Calculated properties

r2SCAN+U gives TlHg2UCl6 in Fm-3m a theoretical band gap of 1.20 eV.
LDA predicts that AlNbO₄ in No. 18 ((100)-plane biaxial strain: +1%, cell clamped out of plane) has a theoretical band gap of 2.23 eV.
HSE06 predicts that Ru₅ZnSi₄ in No. 123 has a theoretical band gap of 0.00 eV.
HSE06 gives Rb₂K₅O₂I₃ in No. 139 a theoretical band gap of 2.40 eV.
HSE06 gives Sr₅As₃H in No. 193 a theoretical band gap of 1.25 eV.
r2SCAN+rVV10 gives Zn₃Sb₂P₄ in No. 4 a theoretical band gap of 0.00 eV.
HSE06 predicts that Ba₂RuZnO₆ in No. 225 (uniaxially strained by +2% along [111], zero transverse strain) (remark: not the ground state; doubtful: the run may have ended in a false, metastable or unconverged electronic or spin state) has a theoretical band gap of 0.00 eV.
r2SCANh gives PtTl₂F₆ in No. 164 (uniaxial strain ∥ [11̄00]: -1.5%) a theoretical band gap of 3.50 eV.
HSE06 predicts that Tl2Mn(SO4)2·6H2O in P21/c has a theoretical band gap of 4.94 eV.
r²SCAN predicts that Nb₆C₅O in No. 12 has a theoretical band gap of 0.00 eV.
HSE06 gives SrLaAg₂Ga₂ in No. 164 (uniaxial strain ∥ [112̄0]: +1.2%) a theoretical band gap of 0.00 eV.
mTASK predicts that Cs₂LiAgThO₄ in No. 8 (in the Rb₂LiAgThO₄ lattice) has a theoretical band gap of 4.05 eV.
HSE06 predicts that CsPbVO4 in P21/m has a theoretical band gap of 4.86 eV.
HSE06 predicts that CdGeBr₄ in No. 12 has a theoretical band gap of 3.33 eV.
AM05 gives the (10-11) surface of alpha-quartz GeO2 in P3121 (13.8 Å film) a theoretical band gap of 0.68 eV. Experiment gives bulk GeO2 (hexagonal, quartz type, P3121) a band gap of 6.6 eV.
HSE06 gives Tl₂Pb₃Br₈ in No. 12 a theoretical band gap of 3.39 eV.